Computed values

RbAg2AuSe2 (space group Pnnm) by r2SCAN+rVV10 → Au–Se nearest-neighbor distance 2.46 Å, Ag–Se nearest-neighbor distance 2.62 Å, Rb–Se nearest-neighbor distance 3.42 Å
InGaAs2, film with its surfaces parallel to the (110) planes, approx. thickness 8 Å, Sb instead of the outermost As by r²SCAN → IP 4.62 eV
NaCl-type TbN by PBE+D3 → rigidity modulus μ of the isotropic aggregate 127 GPa, isotropic Young's modulus 304 GPa, Poisson's ratio (polycrystalline average) 0.197, c11 354 GPa, c12 73.9 GPa, c13 73.9 GPa
Tl4UPu3S8 (space group R-3m) by r2SCAN+rVV10 → energy above the convex hull 18 meV/atom, cohesive energy E_c 4.67 eV per atom, crystal density 7.88 g/cm3, formation energy with SOC -1.417 eV per atom
HfTa2C3 (space group Immm) by PBEsol+SOC → electrical resistivity at 300 K 16.0 uOhm cm
Mn6(PO4)4·H2O (space group Cc) by HSE06 → theoretical energy band gap 4.70 eV
GeV2O4F2 (space group Pnma) by r²SCAN → average spin moment m_s per V site including the moments it induces 1.93 μB
AgAlSnS4 (space group I-4) by BEEF-vdW → V/N 25.3 A^3/atom